Computed values

Crystal, Symmetry, Method, Result
Sm(HSeO3)(SeO3)·2H2O, "P212121, no. 19", r2SCAN+rVV10, unit cell volume (Z = 4) 754.6 Å³
ordered NaGa0.5Al0.5O2, "I-4, no. 82", PET-MAD-S 1.6 (machine-learned potential), unit cell volume 199.8 Å³; number of atoms in the cell 16; volume per atom 12.49 Å³